Sb2TeI (R-3m, no. 166); r2SCAN+rVV10; unit-cell volume (hexagonal axes, Z = 6): 844.6 Å³; volume per atom: 35.19 Å³
ZrTiGe (P4/nmm, no. 129); DFT-PBEsol; unit cell volume (6 atoms): 105.8 Å³
ZnV2S4 (Fd-3m); DFT-r2SCAN; unit cell volume (56 atoms): 1016 Å³
InGa2AlO6 (P63/mcm, no. 193); DFT-r2SCAN; conventional cell volume: 225.2 Å³; number of formula units Z: 2
Ga2PN (Cm, no. 8); PET-OMAD-S (machine-learned potential); volume of the unit cell (16 atoms): 245.8 Å³
C2ZnN2Se2 (P21/c); rVV10; cell volume V: 272.5 Å³; number of atoms in the cell: 14; volume per atom: 19.46 Å³
Cs3RbS2 (P-4m2, no. 115); MS2; unit-cell volume: 261.2 Å³; number of formula units Z: 1
CuAuGa (P-62m, no. 189); DFT-r2SCAN; unit-cell volume: 132.8 Å³; number of formula units Z: 3
cubic perovskite lead titanium oxide; TPSS; cell volume: 61.15 Å³; number of atoms in the cell: 5
RbLuO2 (R-3m, no. 166); DFT-r2SCAN; unit cell volume (hexagonal axes): 194.9 Å³; number of atoms in the cell: 12
VPd2 (Immm); DFT-r2SCAN; unit-cell volume (6 atoms): 86.58 Å³; volume per atom: 14.43 Å³
HfGeS (P4/nmm, no. 129); revTPSS; volume of the conventional unit cell: 102.5 Å³; number of atoms in the cell: 6
BaCu2BiSb (P4/nmm, no. 129); r2SCAN+rVV10; volume of the conventional unit cell: 241.9 Å³; number of atoms in the cell: 10
Hf2ZrSiO8 (Amm2); DFT-PBE; cell volume V (24 atoms): 268.7 Å³; volume per atom: 11.19 Å³
TiF2Br2 (Cmmm); optB88-vdW; volume of the conventional unit cell: 246.1 Å³; number of formula units Z: 2
NaFe4As12 (Im-3); DFT-r2SCAN; cell volume (34 atoms): 578.0 Å³; volume per atom: 17.00 Å³
wurtzite mercuric sulfide; r2SCAN+rVV10; cell volume V: 102.5 Å³; number of atoms in the cell: 4
TiRuCN (Pmm2, no. 25); r2SCAN+SOC; unit-cell volume (4 atoms): 39.25 Å³
ordered CdSe0.75S0.25 (P-43m, no. 215); PET-OMat-S+D3(BJ) (machine-learned potential); unit cell volume (8 atoms): 222.3 Å³
ordered K0.5Na0.5ZrO3 (Cm, no. 8); DFT-r2SCAN; cell volume: 281.9 Å³; number of atoms in the cell: 20; volume per atom: 14.10 Å³
NbW6Al (R-3m, no. 166); PET-OMat-S (machine-learned potential); volume of the conventional unit cell (hexagonal axes): 389.8 Å³; number of atoms in the cell: 24; volume per atom: 16.24 Å³
MoC (P63/mmc); BEEF-vdW; unit cell volume: 42.21 Å³; number of atoms in the cell: 4
cubic perovskite silver niobium oxide; DFT-r2SCAN; volume of the conventional unit cell (Z = 1): 62.13 Å³
Mg6S5Te (C2, no. 5); PET-OMat-S+D3(BJ) (machine-learned potential); unit cell volume (Z = 2): 569.7 Å³
BaCaRuAlO6 (F-43m, no. 216); DFT-HSE06 (remark: not the ground state); unit cell volume (40 atoms): 460.5 Å³
ordered Ba2CN2BrI0.5Cl0.5 (P1, no. 1); PET-MAD-S 1.6 (machine-learned potential); unit-cell volume (14 atoms): 380.9 Å³
Mg3Ta5Au4 (P4/mmm, no. 123); DFT-PBEsol; volume of the unit cell (12 atoms): 210.4 Å³
TiNbAl (P63/mmc, no. 194); HISS; unit cell volume: 98.56 Å³; number of atoms in the cell: 6; volume per atom: 16.43 Å³
La3AgN (Pnma); r2SCAN+rVV10; unit cell volume: 515.0 Å³; number of formula units Z: 4
aluminum thiophosphate (P-42c, no. 112); DFT-HSE06; volume of the unit cell: 347.4 Å³; number of formula units Z: 2
SrMgCr(PO4)2 (P-1, no. 2); DFT-r2SCAN; conventional cell volume (26 atoms): 307.6 Å³
Li8BaPd (Fm-3m, no. 225); DFT-r2SCAN; cell volume (40 atoms): 1019 Å³; volume per atom: 25.48 Å³